Computed values

1. IrB3 (P-6m2): r2SCAN Fermi-level DOS including spin-orbit effects 0.38 per eV per atom, cohesive energy E_c including the spin-orbit interaction 6.24 eV atom⁻¹
2. Na4PdPtH4 (P4/mmm): r2SCAN Fermi-level DOS including spin-orbit effects 0.06 per eV per atom
3. Ba3InAlSn2 (Imm2): r2SCAN Fermi-level DOS including spin-orbit effects 0.36 per eV per atom
4. InSnBi (R3m): r2SCAN+rVV10 Fermi-level DOS including spin-orbit effects 0.45 per eV per atom
5. Nb3Te (Pm-3n): r2SCAN Fermi-level DOS including spin-orbit effects 0.51 per eV per atom
6. Ni2IrGa (F-43m): r2SCAN Fermi-level DOS including spin-orbit effects 1.22 per eV per atom
7. TaPdCu (P-6m2): r2SCAN Fermi-level DOS including spin-orbit effects 0.69 per eV per atom
8. RhIrSi (F-43m): r2SCAN Fermi-level DOS including spin-orbit effects 0.76 per eV per atom, cohesive energy E_c including the spin-orbit interaction 6.06 eV atom⁻¹
9. K2CeUS4 (P2/m): r2SCAN+rVV10 Fermi-level DOS including spin-orbit effects 0.08 per eV per atom
10. Mg3Ir2Al7 (C2/c): r2SCAN Fermi-level DOS including spin-orbit effects 0.32 per eV per atom, cohesive energy E_c including the spin-orbit interaction 4.02 eV atom⁻¹
11. Ti6PtTe2 (P-62m): r2SCAN Fermi-level DOS including spin-orbit effects 0.61 per eV per atom
12. U2Ru2Sn (P4/mbm): r2SCAN Fermi-level DOS including spin-orbit effects 1.20 per eV per atom